Simulation summary

compound	space group	case	theory	remark	result
Pd₃Sb₄Th₃	I4̄3d	(321) surface plane	r2SCAN	may be polar	surface energy σ 1.30 J/m2
Ac₂CeRb₃S₆	C2/m	-	r²SCAN+rVV10	-	rms displacement of Ac along the a axis at 298 K 0.086 Å; rms displacement of Ac along the b axis at 298 K 0.086 Å; rms vibrational amplitude of actinium in the c direction at 298 K 0.106 Å; rms displacement of S along the a axis at 298 K 0.103 Å; rms displacement of S along the b axis at 298 K 0.103 Å; rms vibrational amplitude of sulfur in the c direction at 298 K 0.108 Å
AgRuTaO5	P21/c	-	r2SCAN	-	mean atomic volume 11.9 Å³ per atom
Ca₃Sn₄Zn₄	Immm	-	r2SCAN	-	Drude plasma energy ħΩ_p 2.59 eV; rms electron group velocity at EF 6.20 ×10⁵ m/s; ρ·λ 50.5 ×10⁻¹⁶ Ω m²; smallest principal plasma frequency 1.81 eV; ωp,max 3.67 eV; ρ0λ along the best axis 27.6 ×10⁻¹⁶ Ω m²
AgMg2InTe4	I-42m	holes	r²SCAN + SOC	-	peak relaxation-time-normalized power factor at 300 K 7.1 ×10¹⁰ W/(m K² s); peak relaxation-time-normalized power factor at 600 K 20 ×10¹⁰ W/(m K² s); peak relaxation-time-normalized power factor at 900 K 33 ×10¹⁰ W/(m K² s)
Au₄Ti	Pnma	-	r2SCAN	-	mean atomic volume 17.0 Å³ per atom
ScAu2Ga	P63/mmc	-	r2SCAN	-	real part of the relative permittivity at 633 nm 1.5; ε2 at 633 nm 13
Fe₂K₆O₅	Cm	uniaxial strain ∥ [001]: +1.6%	mTASK	-	magnetic moment per atom 0.00 μ_B/atom
AuTiZr₂	P4/mmm	(110) surface plane, d_slab = 6.6 Å	r2SCAN	-	vacuum work function 3.84 eV
Hf₅In₅Ti₂	C2/m	-	r2SCAN	-	heat of formation -0.20 eV atom⁻¹
Ba₃P₃Ti	Cmce	-	r²SCAN+rVV10	-	heat of formation -1.27 eV atom⁻¹
quartz (O₂Si)	P3₂21	hydrogen-oxygen pair (Hᵢ–Oᵢ)	HSE06	H_i–O_i(-3) may not be converged; at or just beyond a band edge in HSE06	trap level Et − Ev (−/3−) 7.81 eV; trap depth Ec − Et (−/3−) -0.03 eV
In₂MgSr₈	Immm	(001) surface plane, d_slab = 16.1 Å	PBEsol	-	N(E) within ~0.2 eV of EF 0.747 states/eV per atom
Ba₂S₅ZnZr	Cmc2₁	CB electrons	HSE06 + SOC	-	S at carrier concentration 1e+18 cm⁻³ and T = 600 K -571 μV K⁻¹; S at carrier concentration 1e+19 cm⁻³ and T = 600 K -373 μV K⁻¹; S at carrier concentration 1e+20 cm⁻³ and T = 600 K -182 μV K⁻¹; S at carrier concentration 1e+21 cm⁻³ and T = 600 K -36 μV K⁻¹
Ta₆W	I4/mmm	-	LDA	-	N(E) within ~0.2 eV of EF 1.186 states/eV per atom
Ca₂P₂S₆	P2₁/c	chlorine incorporated on the sulfur sublattice (Cl_S), Wyckoff position 4e at (0.08, 0.19, 0.93)	HSE06	-	trap level Et − Ev (+/−) 2.10 eV; trap depth Ec − Et (+/−) 2.13 eV
SrAg2GeSeS3	P1	-	r²SCAN + SOC	The undoped crystal's own electrons and holes change the coefficient by 10 μV/K or more up to 10¹⁸ per cm³ at 900 K, and the second set's often at heavier doping and lower temperature too. Those values hang on the gap, and on giving electrons and holes the same relaxation time. r2SCAN usually makes a gap too narrow. HSE06 gives these bands a gap of 1.25 eV	undoped conductivity σ divided by scattering time τ at 600 K 0.0026 ×10¹⁸ per Ω m s; undoped conductivity σ divided by scattering time τ at 900 K 0.050 ×10¹⁸ per Ω m s
CaYAu2In4	Amm2	-	r2SCAN	metallic, and in good metals electrons carry most of the heat	bulk/shear modulus ratio 1.92; longitudinal sound velocity 3.81 km s⁻¹; shear-wave speed cs 2.11 km s⁻¹; average speed of sound 2.35 km s⁻¹; TD 246 K; minimum lattice thermal conductivity 0.55 W/m·K
La2Rh5Sb2	P4/mmm	-	r2SCAN	-	La 5d PDOS at EF (states/eV/La atom) 0.32; La 4f PDOS at EF (states/eV/La atom) 0.047; Rh 4d PDOS at EF (states/eV/Rh atom) 0.37; Sb 5s PDOS at EF (states/eV/Sb atom) 0.032; Sb 5p PDOS at EF (states/eV/Sb atom) 0.23
O₇Pu₂Rb₂Sr	I4/mmm	-	r2SCAN	-	effective mass of holes in the a–b plane 4.0 m₀
AlAu₂Ti₅	I4/mmm	-	r2SCAN	-	mean atomic volume 16.8 Å³ per atom
Al₂NiTi	P4/mmm	-	r2SCAN	-	Vzz(Ti) 3.12 ×10²¹ V/m²; Ti quadrupolar asymmetry parameter ηQ 0.00; absolute value of eQV_zz/h at the titanium nucleus 18.6 MHz; highest NQR transition frequency for Ti 3.99 MHz; Vzz(Ni) 1.65 ×10²¹ V/m²; Ni quadrupolar asymmetry parameter ηQ 0.00
CeMnGe	P4/nmm	-	r2SCAN	-	DOS at EF 0.32 per eV per atom
ZrOS	P213	self-trapped electron	r2SCAN	no self-trapped carrier was found	energy gain of the trapped state over the delocalized state 0.00 eV
CuZnAlSe3	Cm	-	MACE-MPA-0 (machine-learned potential)	-	Hill shear modulus 22.07 GPa; Young's modulus (Voigt–Reuss–Hill average) 58.36 GPa; Poisson's ratio νH in the Hill approximation 0.322; polycrystalline longitudinal sound velocity 4.210 km s⁻¹; isotropic aggregate VS 2.155 km s⁻¹; Debye temperature derived from elastic moduli 253.2 K
Ge₃La₃Si₂	Cmcm	-	r2SCAN	-	reflectance at a wavelength of 450 nm 45 %; reflectance at a wavelength of 550 nm 50 %; reflectance at a wavelength of 633 nm 56 %; reflectance at a wavelength of 650 nm 57 %
CaLa2Zn	P4/mmm	+1.6% biaxial strain in the (100) plane, other dimensions held	HSE06	-	theoretical electronic band gap 0.00 eV
BaO₈SbV₂	P3̄	-	r²SCAN+U	-	rigidity modulus 24.2 GPa; E-modulus 57.2 GPa; ν 0.18; volumetric mass density 4.39 g/cc; B 27.6 GPa; A^U 0.58
Cu₂Ga₂LaMg	P3̄m1	-	r2SCAN	-	mean atomic volume 18.8 Å³ per atom
beta-N₄Si₃	-	nitrogen vacancy (V_N)	HSE06	shallow levels aren't counted	max. stable charge state 3 e; lowest stable charge state -3 e
N₄ScTi₂Zr	P2/m	-	r2SCAN	-	Sc 3d electron count per atom (filled states) 1.6; mean energy of the filled scandium 3d states measured from the Fermi level -4.25 eV; Zr 4d electron count per atom (filled states) 2.4; mean energy of the filled zirconium 4d states measured from the Fermi level -4.59 eV; Ti 3d electron count per atom (filled states) 2.4; mean energy of the filled titanium 3d states measured from the Fermi level -3.82 eV
GdMo2SbO9	C2/c	155Gd Mössbauer spectrum	r2SCAN	-	average isomer shift relative to the SmPd₃ source 0.59 mm/s